Simulation summary

| crystal | space group | theory | energy at which direct absorption first reaches 1 per micrometre [eV] | calculated E$_{onset}$ − E$_g$ [eV] | energy at which direct absorption first reaches 10 per micrometre [eV] | 589 nm absorption coefficient due to k-conserving transitions [per μm] | ideal solar cell efficiency for a 0.5 μm thick absorber with direct absorption only [%] |
|---|---|---|---|---|---|---|---|
| CsAgCu2Cl4 | I222 | r2SCAN+rVV10 shifted to the HSE06 gap | 4.43 | 0.89 | 4.91 | 0.00 | 0.0 |
| TlAc(SeO3)2 | R-3 | r2SCAN shifted to the HSE06 gap | 5.18 | 0.30 | 5.32 | 0.00 | 0.0 |